{"compound": "Ti5ON4", "space_group": "I4/mmm", "method": "r2SCAN", "volume of the unit cell [Å³]": 190.4, "number of formula units Z": 2}
{"compound": "Li6Br2ICl3", "space_group": "P1", "method": "r2SCAN", "volume of the unit cell [Å³]": 285.8, "number of formula units Z": 1}
{"compound": "GaAuTe2", "space_group": "I-42d", "method": "LDA", "volume of the unit cell [Å³]": 457.7, "number of formula units Z": 4}
{"compound": "AuBaSb", "space_group": "P63/mmc", "method": "r2SCAN", "volume of the unit cell (Z = 2) [Å³]": 188.0, "volume per atom [Å³]": 31.33}
{"compound": "ZnLaSc4", "space_group": "Pmma", "method": "PET-OMAD-S (machine-learned potential)", "volume of the unit cell (12 atoms) [Å³]": 296.9}
{"compound": "sulvanite-type Cu3TaSe4", "space_group": "P-43m", "method": "r2SCAN+rVV10", "volume of the unit cell (Z = 1) [Å³]": 176.9}
{"compound": "Au2ThCs2Se4", "space_group": "C2/m", "method": "r2SCAN", "volume of the unit cell [Å³]": 601.0, "number of atoms in the cell": 18, "volume per atom [Å³]": 33.39}
{"compound": "ScHf3Se8", "space_group": "C2/m", "method": "r2SCAN+rVV10", "volume of the unit cell [Å³]": 610.3, "number of atoms in the cell": 24, "volume per atom [Å³]": 25.43}
{"compound": "NbTiSi4", "space_group": "F222", "method": "rev-vdW-DF2", "volume of the unit cell (Z = 4) [Å³]": 349.1}
{"compound": "FeHf48Mg15N16", "space_group": "Fmm2", "method": "r2SCAN", "volume of the unit cell (Z = 4) [Å³]": 5638}
{"compound": "GaInAg2TeSe3", "space_group": "P1", "method": "HISS", "volume of the unit cell [Å³]": 221.3, "number of formula units Z": 1}
{"compound": "PtRhZr6", "space_group": "R-3", "method": "r2SCAN", "volume of the unit cell (hexagonal axes, Z = 3) [Å³]": 481.4}
{"compound": "CoPdSi2", "space_group": "Pmmn", "method": "optB88-vdW", "volume of the unit cell [Å³]": 106.0, "number of atoms in the cell": 8}
{"compound": "Ga3Ni3Ge2", "space_group": "R3m", "method": "r2SCAN", "volume of the unit cell (hexagonal axes) [Å³]": 340.3, "number of atoms in the cell": 24}
{"compound": "W3S4Se2", "space_group": "Cm", "method": "MACE-MPA-0+D3(BJ) (machine-learned potential)", "volume of the unit cell [Å³]": 331.6, "number of formula units Z": 2, "volume per atom [Å³]": 18.42}
{"compound": "Ag4Au", "space_group": "I4/m", "method": "r2SCAN", "volume of the unit cell (10 atoms) [Å³]": 173.3}
{"compound": "TeSeO4", "space_group": "P21", "method": "r2SCAN+rVV10", "volume of the unit cell (12 atoms) [Å³]": 169.0, "volume per atom [Å³]": 14.08}
{"compound": "InGa3AlNAs4", "space_group": "Cm", "method": "MACE-MPA-0 (machine-learned potential)", "volume of the unit cell [Å³]": 432.1, "number of formula units Z": 2, "volume per atom [Å³]": 21.61}
{"compound": "SnSc3B", "space_group": "Pm-3m", "method": "r2SCAN", "volume of the unit cell (5 atoms) [Å³]": 100.4}
{"compound": "Hf3Si5Ge", "space_group": "C2", "method": "HSE12", "volume of the unit cell [Å³]": 292.3, "number of atoms in the cell": 18}
{"compound": "FeCuRb2Cl6", "space_group": "P-3m1", "method": "r2SCAN+rVV10", "volume of the unit cell (10 atoms) [Å³]": 243.4, "volume per atom [Å³]": 24.34}
{"compound": "Mn4VTa", "space_group": "F-43m", "method": "r2SCAN", "volume of the unit cell (24 atoms) [Å³]": 324.5}
{"compound": "Y3AsS3", "space_group": "Pm-3m", "method": "r2SCAN+rVV10", "volume of the unit cell [Å³]": 173.4, "number of atoms in the cell": 7, "volume per atom [Å³]": 24.77}
{"compound": "HfIn", "space_group": "P4/mmm", "method": "r2SCAN", "volume of the unit cell (2 atoms) [Å³]": 42.68}